Formula	Symmetry	Method	Result
Ag2AsS3	Imm2	PET-OMAD-S (machine-learned potential)	volume of the conventional unit cell 259.4 Å³; number of formula units Z 2; volume per atom 21.62 Å³
TiMo6Al	Pm-3	EAM (force field)	volume of the conventional unit cell 131.2 Å³; number of formula units Z 1
Sc2Ti2Sn2O	I4/mmm	DFT-PBEsol	volume of the conventional unit cell (Z = 2) 250.0 Å³
BaBi2S6	C2/m	DFT-PBEsol	volume of the conventional unit cell 526.2 Å³; number of formula units Z 2; volume per atom 29.23 Å³
ScAlO3	R-3c	DFT-PBE	volume of the conventional unit cell (hexagonal axes, 30 atoms) 290.9 Å³
BaPd2Sb2	P4/mmm	DFT (r2SCAN)	volume of the conventional unit cell (5 atoms) 129.5 Å³
CdSiN2	P3m1	PET-MAD-S 1.6 (machine-learned potential)	volume of the conventional unit cell (Z = 1) 48.48 Å³
Cs6OSe2	P-3m1	HSE06+D3	volume of the conventional unit cell (9 atoms) 321.8 Å³
MnGa2Al6	P-62m	DFT-PBEsol	volume of the conventional unit cell (Z = 1) 140.7 Å³
CuPdSn8	C222	DFT (LDA)	volume of the conventional unit cell (20 atoms) 458.5 Å³
HfGeSn2O8	I-4m2	DFT (r2SCAN)	volume of the conventional unit cell (24 atoms) 294.5 Å³
Li4AgCl5	R3m	DFT (LDA)	volume of the conventional unit cell (hexagonal axes) 598.9 Å³; number of atoms in the cell 30
InGa2AlP4	P-4m2	DFT-PBEsol	volume of the conventional unit cell 171.5 Å³; number of formula units Z 1
OsOI2	Immm	rVV10	volume of the conventional unit cell 201.7 Å³; number of atoms in the cell 8; volume per atom 25.21 Å³
tin sesquioxide	P21/c	vdW-DF3-opt2	volume of the conventional unit cell (20 atoms) 307.2 Å³
AgZnAsO4	I-4	DFT-PBEsol	volume of the conventional unit cell 203.5 Å³; number of atoms in the cell 14; volume per atom 14.53 Å³
Sr2BeN2	I4/mmm	DFT (LDA)	volume of the conventional unit cell (Z = 2) 162.7 Å³
Na3Zn2NiF9	P-3m1	r2SCAN+U	volume of the conventional unit cell 187.3 Å³; number of atoms in the cell 15
yttrium oxysulfate	I-42m	DFT (r2SCAN)	volume of the conventional unit cell (Z = 2) 228.2 Å³
LiMnAl2	P4/mmm	DFT (r2SCAN)	volume of the conventional unit cell 58.20 Å³; number of formula units Z 1
La3O4	P-31m	DFT (r2SCAN)	volume of the conventional unit cell 253.7 Å³; number of atoms in the cell 14
Y2Ni2Ag3	Cmmm	DFT (r2SCAN)	volume of the conventional unit cell 264.0 Å³; number of formula units Z 2
lithium nitrate	R32	DFT (LDA)	volume of the conventional unit cell (hexagonal axes) 139.5 Å³; number of formula units Z 3
Cd3STe2	Cm	DFT-PBE	volume of the conventional unit cell (Z = 4) 782.6 Å³